We ran r²SCAN on Ca3CuAu3 [#12] and found that its Drude plasma frequency is 3.83 eV, its rms electron group velocity at E_F is 5.26 ×10⁵ m/s, its λ × ρ_0 is 19.7 ×10⁻¹⁶ Ω m², its minimum plasma energy ħω_p is 3.27 eV, its maximum plasma frequency is 4.45 eV and its ρλ product along the best axis is 17.0 ×10⁻¹⁶ Ω m².
We ran r²SCAN on ZrTi2Co [Cmcm] and found that its Drude plasma frequency is 3.30 eV, its rms electron group velocity at E_F is 2.81 ×10⁵ m/s, its λ × ρ_0 is 14.2 ×10⁻¹⁶ Ω m², its minimum plasma energy ħω_p is 2.79 eV, its maximum plasma frequency is 4.00 eV and its ρλ product along the best axis is 10.9 ×10⁻¹⁶ Ω m².